{"formula": "Fd-3m PrMg2(110) on F-43m CdSe(110)", "xc": "r2SCAN+rVV10", "minimum atom–atom distance between film and substrate [Å]": 2.76, "interface dipole [eV]": -1.25}
{"formula": "perovskite GdScO3(100) covered by L12 VIr3(110)", "xc": "r2SCAN+rVV10", "minimum atom–atom distance between film and substrate [Å]": 1.81, "interface dipole [eV]": 0.74}
{"formula": "rhombohedral CaPdF6(01-12) covered by orthorhombic TiSi(110)", "xc": "r2SCAN+rVV10", "minimum atom–atom distance between film and substrate [Å]": 1.61, "interface dipole [eV]": -2.99}
{"formula": "rhombohedral Ge4As2Te7(0001) covered by tetragonal TiAl(101)", "xc": "r2SCAN+rVV10", "minimum atom–atom distance between film and substrate [Å]": 2.66, "interface dipole [eV]": 0.0645}
{"formula": "P63/mmc Ti2AlN(0001) on C2/m Ni3Sn4(100)", "xc": "r2SCAN+rVV10", "minimum atom–atom distance between film and substrate [Å]": 2.32}
{"formula": "Pnma MoGe2(101) on C2/c Ta2O5(110)", "xc": "r2SCAN+rVV10", "minimum atom–atom distance between film and substrate [Å]": 2.01, "interface dipole [eV]": 0.400}
{"formula": "β-Lu2Si2O7(110) covered by fcc Au(100)", "xc": "r2SCAN+rVV10", "minimum atom–atom distance between film and substrate [Å]": 2.37, "interface dipole [eV]": 0.421}
{"formula": "cubic CaO(100) covered by α-Pt2Si(101)", "xc": "r2SCAN+rVV10", "minimum atom–atom distance between film and substrate [Å]": 2.24, "interface dipole [eV]": 2.12}